First-principles data

When orthorhombic Ca2Au2In (No. 71) is calculated with r²SCAN, the mean Bader charge on calcium atoms is 1.41 e, the mean Bader charge on gold atoms is -1.27 e and the mean Bader charge on indium atoms is -0.29 e.
We ran r²SCAN+rVV10 shifted to the HSE06 gap on orthorhombic ErSI (No. 59) (remark: 4f levels left out) and found that its direct optical absorption onset E_onset at 1 μm⁻¹ is 3.81 eV, its calculated excess of the optical onset over the energy gap is 0.35 eV, its direct optical absorption onset E_onset at 10 μm⁻¹ is 4.01 eV, its linear absorption coefficient (direct transitions, 589 nm) is 0.00 per μm and its ideal solar cell efficiency for a 0.5 μm thick absorber with direct absorption only is 0.3 %.
When free holes in triclinic ZnIn3AsSe4 (No. 1) is calculated with HSE06 + spin-orbit coupling, the peak thermoelectric power factor per relaxation time at room temperature is 6.9 ×10¹⁰ W/(m K² s), the peak thermoelectric power factor per relaxation time at 600 K is 23 ×10¹⁰ W/(m K² s) and the peak thermoelectric power factor per relaxation time at 900 K is 41 ×10¹⁰ W/(m K² s).
We ran r²SCAN on rhombohedral Cs2KZrF6 (No. 148) and found that its in-plane (ab) electron effective mass is 1.5 m₀ and its electron effective mass along c is 2.1 m₀.
We ran r²SCAN with HSE06 band edges on interstitial H in SrCrO4 (I41/a) and found that its trap level E_t − E_v (+/0) is 2.61 eV and its trap depth E_c − E_t (+/0) is 1.24 eV.
We ran r²SCAN on TiV2Rh (F-43m) and found that its plasma frequency is 4.13 eV, its root-mean-square Fermi velocity is 3.92 ×10⁵ m/s, its bulk resistivity × electron mean free path is 12.1 ×10⁻¹⁶ Ω m² and its spin polarization P of the electric current is -43 %.
We ran Slack's formula on r²SCAN's elastic constants on Ca2Ni3O8 (C2/m) and found that its lattice thermal conductivity estimated with the Slack equation at room temperature is 5.6 W m⁻¹ K⁻¹.
When cubic Mn2NiGe (No. 216) is calculated with r²SCAN, the Mn 3d partial density of states at the Fermi level per eV per Mn atom is 0.55, the Ni 3d partial density of states at the Fermi level per eV per Ni atom is 0.52, the Ge 4s partial density of states at the Fermi level per eV per Ge atom is 0.026 and the Ge 4p partial density of states at the Fermi level per eV per Ge atom is 0.25.